First-principles data

Zr2Nb2Rh [I4/mmm, tetragonal]
functional: DFT (r2SCAN)
a-axis resistivity at room temperature: 28 μΩ-cm
ρc(300 K): 82 μΩ-cm